Calculated properties

At the LDA level, GeLi2O3 (Cmc21, #36) shows a volume of the conventional unit cell of 249.5 Å³ and a number of formula units Z of 4.